DFT results

r2SCAN predicts that VNi₄Pt₃ (I4/mmm) has a net magnetization of 0.04 μB per atom.
HSE06 predicts that Ir₂Pt (Pnma) has a crystal density of 22.34 g cm⁻³ and an E_compound − E_competing phases of 116 meV per atom.
HSE06 predicts that ScGaO₃ (C2/m) has a calculated minimum direct band gap of 5.33 eV, a calculated band gap with SOC of 5.33 eV, a crystal density of 4.58 g cm⁻³ and an E_compound − E_competing phases of -10 meV per atom.
PET-OMat-S (machine-learned potential) gives Ru₂Si (P6̄2m) (remark: without LO-TO splitting) a highest phonon wavenumber at q = 0 (without LO–TO splitting) of 440 1/cm.